Computed values

KErO2 (space group R-3m), electrons
functional: r2SCAN + spin-orbit coupling
max. power factor/τ (T = 300 K): 11 ×10¹⁰ W/(m K² s)
max. power factor/τ (T = 600 K): 34 ×10¹⁰ W/(m K² s)
max. power factor/τ (T = 900 K): 65 ×10¹⁰ W/(m K² s)

BaPtTeO6 (space group P312, No. 149), p-type conduction
functional: r2SCAN + spin-orbit coupling
remark: The holes are so heavy that they may hop rather than move in bands, which the calculation assumes
max. power factor/τ (T = 300 K): 8.2 ×10¹⁰ W/(m K² s)
max. power factor/τ (T = 600 K): 11 ×10¹⁰ W/(m K² s)
max. power factor/τ (T = 900 K): 10 ×10¹⁰ W/(m K² s)

Ag2CdSiTeSe3 (space group Cm), holes
functional: HSE06 + spin-orbit coupling
max. power factor/τ (T = 300 K): 19 ×10¹⁰ W/(m K² s)
max. power factor/τ (T = 600 K): 35 ×10¹⁰ W/(m K² s)
max. power factor/τ (T = 900 K): 47 ×10¹⁰ W/(m K² s)

SrZn(CN2)2 (space group Cmcm, No. 63), p-type conduction
functional: r2SCAN + spin-orbit coupling
max. power factor/τ (T = 300 K): 8.4 ×10¹⁰ W/(m K² s)
max. power factor/τ (T = 600 K): 22 ×10¹⁰ W/(m K² s)
max. power factor/τ (T = 900 K): 34 ×10¹⁰ W/(m K² s)

pyrite platinum pernitride, conduction electrons
functional: r2SCAN + spin-orbit coupling
max. power factor/τ (T = 300 K): 72 ×10¹⁰ W/(m K² s)
max. power factor/τ (T = 600 K): 170 ×10¹⁰ W/(m K² s)
max. power factor/τ (T = 900 K): 220 ×10¹⁰ W/(m K² s)

SrTa2V2O11 (space group Cm, No. 8), conduction electrons
functional: HSE06 + spin-orbit coupling
max. power factor/τ (T = 300 K): 4.3 ×10¹⁰ W/(m K² s)
max. power factor/τ (T = 600 K): 12 ×10¹⁰ W/(m K² s)
max. power factor/τ (T = 900 K): 21 ×10¹⁰ W/(m K² s)

germanium monoxide (space group Pbcm, No. 57), p-type conduction
functional: HSE06 + spin-orbit coupling
max. power factor/τ (T = 300 K): 9.6 ×10¹⁰ W/(m K² s)
max. power factor/τ (T = 600 K): 23 ×10¹⁰ W/(m K² s)
max. power factor/τ (T = 900 K): 39 ×10¹⁰ W/(m K² s)

ScNbSi2O8 (space group I-4m2, No. 119), conduction electrons
functional: HSE06 + spin-orbit coupling
max. power factor/τ (T = 300 K): 17 ×10¹⁰ W/(m K² s)
max. power factor/τ (T = 600 K): 30 ×10¹⁰ W/(m K² s)
max. power factor/τ (T = 900 K): 34 ×10¹⁰ W/(m K² s)

La3YO6 (space group R-3, No. 148), conduction electrons
functional: r2SCAN + spin-orbit coupling
max. power factor/τ (T = 300 K): 3.1 ×10¹⁰ W/(m K² s)
max. power factor/τ (T = 600 K): 8.4 ×10¹⁰ W/(m K² s)
max. power factor/τ (T = 900 K): 14 ×10¹⁰ W/(m K² s)

MgPdF6 (space group R-3, No. 148), conduction electrons
functional: HSE06 + spin-orbit coupling
remark: The electrons are so heavy that they may hop rather than move in bands, which the calculation assumes
max. power factor/τ (T = 300 K): 16 ×10¹⁰ W/(m K² s)
max. power factor/τ (T = 600 K): 17 ×10¹⁰ W/(m K² s)
max. power factor/τ (T = 900 K): 14 ×10¹⁰ W/(m K² s)

lead sesquioxide (space group Cmcm, No. 63), p-type conduction
functional: r2SCAN + spin-orbit coupling
remark: The undoped crystal's own electrons and holes change the coefficient by 10 μV/K or more up to 10¹⁸ per cm³ at 900 K, and the second set's often at heavier doping and lower temperature too. Those values hang on the gap, and on giving electrons and holes the same relaxation time. r2SCAN usually makes a gap too narrow. HSE06 gives these bands a gap of 1.86 eV
max. power factor/τ (T = 900 K): 53 ×10¹⁰ W/(m K² s)

K2AgAs (space group Cmcm, No. 63), p-type conduction
functional: HSE06 + spin-orbit coupling
max. power factor/τ (T = 300 K): 12 ×10¹⁰ W/(m K² s)
max. power factor/τ (T = 600 K): 23 ×10¹⁰ W/(m K² s)
max. power factor/τ (T = 900 K): 31 ×10¹⁰ W/(m K² s)